Simulation summary

r2SCAN+DMFT at 600 K, paramagnetic run on Sr₂NbO₄ (space group I4/mmm), double counting: following, kelvin: 600 finished: energy gap from paramagnetic DMFT = 0.0 eV
r2SCAN meta-GGA run on ZrAuIn2 (space group P4/mmm) finished: CIELAB lightness L* = 78, CIE a* = 0.00, CIE b* = 0.00, C*_ab = 1
r2SCAN meta-GGA run on CaCu10Ag (space group Pmmm) finished: volume per atom = 14.0 Å³/atom
r2SCAN meta-GGA run on Ba2SrAg3 (space group P4/mmm) finished: V_zz at the Ba nucleus = -1.79 ×10²¹ V/m², (V_xx − V_yy)/V_zz at the Ba site = 0.00, Ba quadrupolar coupling magnitude = 10.2 MHz, position of the highest-frequency peak in the barium NQR spectrum = 5.10 MHz, V_zz at the Sr nucleus = 3.70 ×10²¹ V/m², (V_xx − V_yy)/V_zz at the Sr site = 0.00
r2SCAN+U run on Mg3FeCr8O16 (space group P1) finished: bulk modulus = 188 GPa
r2SCAN meta-GGA run on NiAs-type nickel(II) sulfide finished: m_e* in the ab plane = 0.73 m_0, m_e* along c = 0.87 m_0
r2SCAN meta-GGA run on PbTi3O7 (space group P21/m) finished: main Raman peak position = 130 cm-1, Raman peak area percent (strongest line) = 11, Raman efficiency of the strongest peak = 650 ×10⁻⁹ per cm per sr, combined scattering efficiency of all Raman-active modes = 6100 ×10⁻⁹ per cm per sr, average electronic dielectric constant = 5.94
r2SCAN+rVV10 run on cubic Cs₂TeBr₆(100)/tetragonal InGaP₂(001) [zincblende (100)] junction finished: interfacial work of separation = 0.255 J/m², shortest nearest-neighbour distance across the interface = 2.60 Å, interface dipole potential step ΔV = -1.51 eV
HISS run on GaAl3N3Sb, sheet (remark: doubtful) finished: work function = 4.72 eV
r2SCAN meta-GGA run on Ni₃Pt₂In₂Ga₈ (space group R-3m) finished: bulk modulus = 114 GPa
r2SCAN with HSE06's shift run on Si₀.₅₄Mg₀.₄₆O₀.₇₂N₀.₅₅ glass (remark: a learned potential made the glass) finished: theoretical E_g (Tauc) = 4.74 eV, n (λ = 633 nm) = 1.775
r2SCAN+rVV10 with HSE06 band edges run on orthorhombic Sr₂Ta₂O₇(010)/cubic ZnSe(110) finished: VBO (Sr₂Ta₂O₇ relative to ZnSe) = -2.70 eV, CBO (Sr₂Ta₂O₇ relative to ZnSe) = -0.68 eV